We ran DFT (r2SCAN) on Sm<sub>5</sub>CuBi<sub>3</sub> in Pnma (remark: 4f moments left out; the magnetic order is undecided) and found that its net magnetic moment is 0.6 μB/formula unit.